Calculated properties

We ran r²SCAN on hexagonal AgI3 (P-6m2, #187) and found that its unit-cell volume (4 atoms) is 194.2 Å³.
When Ni2RhTe4 (Imma) is calculated with r²SCAN, the cell volume (28 atoms) is 624.4 Å³ and the volume per atom is 22.30 Å³.
We ran GGA-PBEsol on tetragonal Ti2NbMn3 (P4/mmm, #123) and found that its cell volume V (6 atoms) is 78.50 Å³.
When monoclinic In5Bi (C2/m, #12) is calculated with r²SCAN, the cell volume V (Z = 2) is 336.7 Å³.
When cristobalite-like boron phosphate is calculated with MACE-MPA-0 (machine-learned potential), the cell volume V is 132.8 Å³ and the number of formula units Z is 2.
We ran r²SCAN on beta-cadmium diphosphide (P4_32_12, #96) and found that its conventional cell volume (Z = 8) is 560.9 Å³.
When Hf3Ta2AlC2 (P3m1) is calculated with PET-OMat-S (machine-learned potential), the cell volume V is 130.4 Å³ and the number of formula units Z is 1.
When Ag2Al2S3O (Pc) is calculated with HSE, the volume of the unit cell (16 atoms) is 314.7 Å³.